{"formula": "InPt₄La", "sg": "F4̄3m", "xc": "DFT-r2SCAN", "colour CIELAB (L*)": 81, "colour CIELAB (a*)": -4, "colour CIELAB (b*)": 2, "colour CIELAB (C*)": 5}
{"formula": "CaLaPt2Ga2", "sg": "P-3m1", "xc": "DFT-r2SCAN", "colour CIELAB (L*)": 75, "colour CIELAB (a*)": 1, "colour CIELAB (b*)": 11, "colour CIELAB (C*)": 11}
{"formula": "La5AuTe4", "sg": "I4/m", "xc": "r2SCAN+rVV10", "colour CIELAB (L*)": 52, "colour CIELAB (a*)": 10, "colour CIELAB (b*)": -4, "colour CIELAB (C*)": 11}
{"formula": "Ag₂Hf₃Mg₂", "sg": "Cmmm", "xc": "DFT-r2SCAN", "colour CIELAB (L*)": 86, "colour CIELAB (a*)": -3, "colour CIELAB (b*)": 5, "colour CIELAB (C*)": 5}
{"formula": "MoScB₂", "sg": "Amm2", "xc": "DFT-r2SCAN", "colour CIELAB (L*)": 73, "colour CIELAB (a*)": 2, "colour CIELAB (b*)": 1, "colour CIELAB (C*)": 3}
{"formula": "FeZn7", "sg": "Fm-3m", "xc": "DFT-r2SCAN", "colour CIELAB (L*)": 82, "colour CIELAB (a*)": 4, "colour CIELAB (b*)": -4, "colour CIELAB (C*)": 6}
{"formula": "PtZnSn", "sg": "F-43m", "xc": "DFT-r2SCAN", "colour CIELAB (L*)": 88, "colour CIELAB (a*)": -1, "colour CIELAB (b*)": 39, "colour CIELAB (C*)": 39}
{"formula": "Ba2PdInO6", "sg": "Fm-3m", "xc": "DFT-r2SCAN", "colour CIELAB (L*)": 61, "colour CIELAB (a*)": -2, "colour CIELAB (b*)": -4, "colour CIELAB (C*)": 4}
{"formula": "GaHf₂Si", "sg": "P2₁/m", "xc": "DFT-r2SCAN", "colour CIELAB (L*)": 75, "colour CIELAB (a*)": -1, "colour CIELAB (b*)": 1, "colour CIELAB (C*)": 2}
{"formula": "Sn₅SbTe₄", "sg": "I4/m", "xc": "r2SCAN+rVV10", "colour CIELAB (L*)": 88, "colour CIELAB (a*)": 5, "colour CIELAB (b*)": -1, "colour CIELAB (C*)": 5}
{"formula": "Cu₄MgSc₂Y", "sg": "R3̄m", "xc": "DFT-r2SCAN", "colour CIELAB (L*)": 76, "colour CIELAB (a*)": 3, "colour CIELAB (b*)": 9, "colour CIELAB (C*)": 10}
{"formula": "ZnAg₄Ca₅", "sg": "P4/mmm", "xc": "DFT-r2SCAN", "colour CIELAB (L*)": 83, "colour CIELAB (a*)": 2, "colour CIELAB (b*)": 12, "colour CIELAB (C*)": 13}
{"formula": "SnLa₂Ge", "sg": "P2₁/m", "xc": "DFT-r2SCAN", "colour CIELAB (L*)": 73, "colour CIELAB (a*)": 1, "colour CIELAB (b*)": 1, "colour CIELAB (C*)": 1}
{"formula": "GaZnSr", "sg": "Imm2", "xc": "DFT-r2SCAN", "colour CIELAB (L*)": 82, "colour CIELAB (a*)": -2, "colour CIELAB (b*)": 6, "colour CIELAB (C*)": 6}
{"formula": "AlBa₂LiSi₂", "sg": "Ibam", "xc": "DFT-r2SCAN", "colour CIELAB (L*)": 74, "colour CIELAB (a*)": -1, "colour CIELAB (b*)": -1, "colour CIELAB (C*)": 2}
{"formula": "Zn₃Ru₄", "sg": "I4/mmm", "xc": "DFT-r2SCAN", "colour CIELAB (L*)": 83, "colour CIELAB (a*)": 0.00, "colour CIELAB (b*)": -3, "colour CIELAB (C*)": 3}
{"formula": "GaFe₆Si", "sg": "P4/mmm", "xc": "DFT-r2SCAN", "colour CIELAB (L*)": 77, "colour CIELAB (a*)": 1, "colour CIELAB (b*)": 0.00, "colour CIELAB (C*)": 1}
{"formula": "ZnAuPt₄", "sg": "P4/mmm", "xc": "DFT-r2SCAN", "colour CIELAB (L*)": 85, "colour CIELAB (a*)": -1, "colour CIELAB (b*)": 6, "colour CIELAB (C*)": 6}
{"formula": "Nb12Zn3Al", "sg": "Pmmm", "xc": "DFT-r2SCAN", "colour CIELAB (L*)": 82, "colour CIELAB (a*)": 3, "colour CIELAB (b*)": 2, "colour CIELAB (C*)": 3}
{"formula": "FeZr₂", "sg": "I4/mcm", "xc": "DFT-r2SCAN", "colour CIELAB (L*)": 81, "colour CIELAB (a*)": 0.00, "colour CIELAB (b*)": 3, "colour CIELAB (C*)": 3}
{"formula": "InCu₂Mg₂", "sg": "P4/mbm", "xc": "DFT-r2SCAN", "colour CIELAB (L*)": 94, "colour CIELAB (a*)": -1, "colour CIELAB (b*)": 3, "colour CIELAB (C*)": 3}
{"formula": "CoMg₃Sc₄", "sg": "P4/mmm", "xc": "DFT-r2SCAN", "colour CIELAB (L*)": 77, "colour CIELAB (a*)": 1, "colour CIELAB (b*)": 0.00, "colour CIELAB (C*)": 1}
{"formula": "Hf4ZrIn", "sg": "C2/m", "xc": "DFT-r2SCAN", "colour CIELAB (L*)": 79, "colour CIELAB (a*)": 0.00, "colour CIELAB (b*)": 4, "colour CIELAB (C*)": 4}
{"formula": "In₂RhZr", "sg": "I4/mmm", "xc": "DFT-r2SCAN", "colour CIELAB (L*)": 80, "colour CIELAB (a*)": 0.00, "colour CIELAB (b*)": 1, "colour CIELAB (C*)": 1}
{"formula": "CoMg₂La₂", "sg": "P4/mmm", "xc": "DFT-r2SCAN", "colour CIELAB (L*)": 78, "colour CIELAB (a*)": 3, "colour CIELAB (b*)": 7, "colour CIELAB (C*)": 7}
{"formula": "nickel(II) sulfide", "sg": "P6₃/m", "xc": "DFT-r2SCAN", "colour CIELAB (L*)": 82, "colour CIELAB (a*)": -2, "colour CIELAB (b*)": 5, "colour CIELAB (C*)": 6}
{"formula": "PdIrZr₆", "sg": "I4/mmm", "xc": "DFT-r2SCAN", "colour CIELAB (L*)": 83, "colour CIELAB (a*)": 1, "colour CIELAB (b*)": 7, "colour CIELAB (C*)": 7}
{"formula": "In15Sn4Bi", "sg": "P4/mmm", "xc": "DFT-r2SCAN", "colour CIELAB (L*)": 94, "colour CIELAB (a*)": 0.00, "colour CIELAB (b*)": 0.00, "colour CIELAB (C*)": 1}
{"formula": "LaSr₂BaSe₄", "sg": "P2/m", "xc": "r2SCAN+rVV10", "colour CIELAB (L*)": 39, "colour CIELAB (a*)": -2, "colour CIELAB (b*)": -12, "colour CIELAB (C*)": 12}
{"formula": "ZnAuLa", "sg": "P6̄m2", "xc": "DFT-r2SCAN", "colour CIELAB (L*)": 83, "colour CIELAB (a*)": 2, "colour CIELAB (b*)": 13, "colour CIELAB (C*)": 13}
{"formula": "LaIrPF", "sg": "P4/nmm", "xc": "DFT-r2SCAN", "colour CIELAB (L*)": 71, "colour CIELAB (a*)": 0.00, "colour CIELAB (b*)": -1, "colour CIELAB (C*)": 1}
{"formula": "InPd₃Ti", "sg": "C2/c", "xc": "DFT-r2SCAN", "colour CIELAB (L*)": 78, "colour CIELAB (a*)": 2, "colour CIELAB (b*)": 0.00, "colour CIELAB (C*)": 2}